DFT results

Al<sub>3</sub>Sb<sub>2</sub>As in I-4m2, #119 was studied in PET-MAD-S 1.6 (machine-learned potential), where its shear modulus (Hill average) equals 31.93 GPa, its Young's modulus (Hill average) equals 80.34 GPa, its elastic constant C11 equals 102.1 GPa, its elastic constant C12 equals 22.01 GPa, its elastic constant C13 equals 41.38 GPa and its elastic constant C33 equals 84.59 GPa.